UCrYO6 (P-31c) by DFT-HSE06 -> calculated energy gap 3.26 eV